Computed values

DFT (r2SCAN) predicts that monoclinic Al₃Au₂MgCa₂ (space group Cm, #8) has an average partial charge on calcium by Bader partitioning of 1.36 e, an average partial charge on magnesium by Bader partitioning of 1.38 e, an average partial charge on gold by Bader partitioning of -3.12 e and an average partial charge on aluminum by Bader partitioning of 0.71 e.

r2SCAN+rVV10 gives monoclinic TlRbSe₅ (space group Cm, #8) an average partial charge on rubidium by Bader partitioning of 0.80 e, an average partial charge on thallium by Bader partitioning of 0.57 e and an average partial charge on selenium by Bader partitioning of -0.27 e.

r2SCAN+rVV10 predicts that orthorhombic AlK₂RbSb₂ (space group Ibam, #72) has an average partial charge on rubidium by Bader partitioning of 0.71 e, an average partial charge on potassium by Bader partitioning of 0.76 e, an average partial charge on aluminum by Bader partitioning of 1.57 e and an average partial charge on antimony by Bader partitioning of -1.90 e.

DFT (r2SCAN) gives orthorhombic Au₂PtBa₅O (space group Cmc2₁, #36) an average partial charge on barium by Bader partitioning of 1.20 e, an average partial charge on platinum by Bader partitioning of -1.67 e, an average partial charge on gold by Bader partitioning of -1.45 e and an average partial charge on oxygen by Bader partitioning of -1.45 e.

DFT (r2SCAN) gives orthorhombic GaPdF₅ (space group Immm, #71) an average partial charge on palladium by Bader partitioning of 1.40 e, an average partial charge on gallium by Bader partitioning of 2.24 e and an average partial charge on fluorine by Bader partitioning of -0.73 e.

DFT (r2SCAN) predicts that YFe2B2C (space group I4/mmm) has an average partial charge on yttrium by Bader partitioning of 1.86 e, an average partial charge on iron by Bader partitioning of 0.21 e, an average partial charge on boron by Bader partitioning of 0.17 e and an average partial charge on carbon by Bader partitioning of -2.62 e.

r2SCAN+rVV10 predicts that tetragonal Pb₂TlCl₆ (space group P4₂/mnm, #136) has an average partial charge on thallium by Bader partitioning of 1.05 e, an average partial charge on lead by Bader partitioning of 1.36 e and an average partial charge on chlorine by Bader partitioning of -0.63 e.

r2SCAN+U gives orthorhombic WCr₂BiO₈ (space group Cmmm, #65) an average partial charge on bismuth by Bader partitioning of 2.31 e, an average partial charge on chromium by Bader partitioning of 1.94 e, an average partial charge on tungsten by Bader partitioning of 3.18 e and an average partial charge on oxygen by Bader partitioning of -1.17 e.

DFT (r2SCAN) gives tetragonal Ir₃CoY₂P₄ (space group P-4m2, #115) an average partial charge on yttrium by Bader partitioning of 1.79 e, an average partial charge on cobalt by Bader partitioning of 0.15 e, an average partial charge on iridium by Bader partitioning of -0.81 e and an average partial charge on phosphorus by Bader partitioning of -0.32 e.

r2SCAN+rVV10 gives triclinic C₁₆H₁₂Cl₂N₄Zn (space group P-1, #2) an average partial charge on zinc by Bader partitioning of 1.19 e, an average partial charge on carbon by Bader partitioning of 0.26 e, an average partial charge on nitrogen by Bader partitioning of -1.30 e, an average partial charge on hydrogen by Bader partitioning of 0.10 e and an average partial charge on chlorine by Bader partitioning of -0.69 e.

DFT (r2SCAN) gives trigonal Ta₂AuAgS₄ (space group P-3m1, #164) an average partial charge on silver by Bader partitioning of 0.31 e, an average partial charge on gold by Bader partitioning of 0.17 e, an average partial charge on tantalum by Bader partitioning of 1.64 e and an average partial charge on sulfur by Bader partitioning of -0.94 e.

DFT (r2SCAN) predicts that monoclinic Sn₂Ga₂Ca₃ (space group C2/m, #12) has an average partial charge on calcium by Bader partitioning of 1.37 e, an average partial charge on gallium by Bader partitioning of -0.77 e and an average partial charge on tin by Bader partitioning of -1.29 e.

DFT (r2SCAN) predicts that tetragonal Rh₅TiCa₂Si₂ (space group P4/mbm, #127) has an average partial charge on calcium by Bader partitioning of 1.34 e, an average partial charge on titanium by Bader partitioning of 1.46 e, an average partial charge on rhodium by Bader partitioning of -1.10 e and an average partial charge on silicon by Bader partitioning of 0.69 e.

DFT (r2SCAN) predicts that cubic Al₇Zr (space group Fm-3m, #225) has an average partial charge on zirconium by Bader partitioning of 0.86 e and an average partial charge on aluminum by Bader partitioning of -0.12 e.

DFT (r2SCAN) gives monoclinic Mg₃LaGe₂ (space group C2/m, #12) an average partial charge on lanthanum by Bader partitioning of 1.38 e, an average partial charge on magnesium by Bader partitioning of 1.32 e and an average partial charge on germanium by Bader partitioning of -2.68 e.

DFT (r2SCAN) gives tetragonal Cu₂Ni₉Mn (space group P4/mmm, #123) an average partial charge on manganese by Bader partitioning of 0.70 e, an average partial charge on nickel by Bader partitioning of -0.09 e and an average partial charge on copper by Bader partitioning of 0.04 e.

DFT (r2SCAN) gives tetragonal ordered LaRh₂As₁.₅P₀.₅ (space group P-4m2, #115) an average partial charge on lanthanum by Bader partitioning of 1.60 e, an average partial charge on rhodium by Bader partitioning of -0.44 e, an average partial charge on arsenic by Bader partitioning of -0.33 e and an average partial charge on phosphorus by Bader partitioning of -0.42 e.

DFT (r2SCAN) gives orthorhombic RhHf₃C (space group Cmcm, #63) an average partial charge on hafnium by Bader partitioning of 1.49 e, an average partial charge on rhodium by Bader partitioning of -2.21 e and an average partial charge on carbon by Bader partitioning of -2.26 e.

DFT (r2SCAN) gives YPt4ZnAl2 (space group R-3m) an average partial charge on yttrium by Bader partitioning of 1.88 e, an average partial charge on platinum by Bader partitioning of -1.67 e, an average partial charge on zinc by Bader partitioning of 0.67 e and an average partial charge on aluminum by Bader partitioning of 2.07 e.

DFT (r2SCAN) predicts that monoclinic Ir₃Ru₂Ni (space group P2₁/m, #11) has an average partial charge on nickel by Bader partitioning of 0.22 e, an average partial charge on ruthenium by Bader partitioning of 0.26 e and an average partial charge on iridium by Bader partitioning of -0.24 e.

DFT (r2SCAN) gives Co2Rh4Ir5 (space group C2/m) an average partial charge on cobalt by Bader partitioning of 0.48 e, an average partial charge on rhodium by Bader partitioning of -0.05 e and an average partial charge on iridium by Bader partitioning of -0.15 e.

DFT (r2SCAN) gives monoclinic TaSr₂Na₃O₆ (space group C2/m, #12) an average partial charge on sodium by Bader partitioning of 0.87 e, an average partial charge on strontium by Bader partitioning of 1.55 e, an average partial charge on tantalum by Bader partitioning of 2.94 e and an average partial charge on oxygen by Bader partitioning of -1.44 e.

r2SCAN+rVV10 gives triclinic C₁₀H₁₈Cl₄CuN₄ (space group P-1, #2) an average partial charge on nitrogen by Bader partitioning of -1.35 e, an average partial charge on hydrogen by Bader partitioning of 0.18 e, an average partial charge on copper by Bader partitioning of 0.97 e, an average partial charge on carbon by Bader partitioning of 0.38 e and an average partial charge on chlorine by Bader partitioning of -0.65 e.

r2SCAN+rVV10 predicts that monoclinic K₆H₂I₃Br (space group C2/m, #12) has an average partial charge on potassium by Bader partitioning of 0.82 e, an average partial charge on hydrogen by Bader partitioning of -0.80 e, an average partial charge on iodine by Bader partitioning of -0.82 e and an average partial charge on bromine by Bader partitioning of -0.84 e.

DFT (r2SCAN) gives tetragonal FeCr₂V₃ (space group P4/mmm, #123) an average partial charge on vanadium by Bader partitioning of 0.57 e, an average partial charge on chromium by Bader partitioning of -0.41 e and an average partial charge on iron by Bader partitioning of -0.87 e.

DFT (r2SCAN) gives orthorhombic RuNb₃ (space group Cmcm, #63) an average partial charge on niobium by Bader partitioning of 0.46 e and an average partial charge on ruthenium by Bader partitioning of -1.39 e.

r2SCAN+rVV10 predicts that monoclinic GaSBr₇ (space group Pc, #7) has an average partial charge on gallium by Bader partitioning of 1.40 e, an average partial charge on sulfur by Bader partitioning of 0.36 e and an average partial charge on bromine by Bader partitioning of -0.25 e.

r2SCAN+rVV10 gives monoclinic TcHg₂Br₈ (space group C2/m, #12) an average partial charge on mercury by Bader partitioning of 0.75 e, an average partial charge on technetium by Bader partitioning of 1.42 e and an average partial charge on bromine by Bader partitioning of -0.37 e.

r2SCAN+rVV10 gives monoclinic C₉H₁₈N₂O₃S (space group P2₁, #4) an average partial charge on carbon by Bader partitioning of 0.25 e, an average partial charge on hydrogen by Bader partitioning of 0.08 e, an average partial charge on oxygen by Bader partitioning of -1.34 e, an average partial charge on nitrogen by Bader partitioning of -1.40 e and an average partial charge on sulfur by Bader partitioning of 3.17 e.

DFT (r2SCAN) predicts that orthorhombic Cu₂SiSe₃ (space group Imm2, #44) has an average partial charge on copper by Bader partitioning of 0.42 e, an average partial charge on silicon by Bader partitioning of 1.88 e and an average partial charge on selenium by Bader partitioning of -0.91 e.

DFT (r2SCAN) gives tetragonal Pt₂PuSi₂ (space group P4/nmm, #129) an average partial charge on plutonium by Bader partitioning of 1.55 e, an average partial charge on platinum by Bader partitioning of -1.69 e and an average partial charge on silicon by Bader partitioning of 0.91 e.

DFT (r2SCAN) predicts that orthorhombic magnesium tungsten oxide (space group Pbcn, #60) has an average partial charge on magnesium by Bader partitioning of 1.78 e, an average partial charge on tungsten by Bader partitioning of 3.12 e and an average partial charge on oxygen by Bader partitioning of -1.22 e.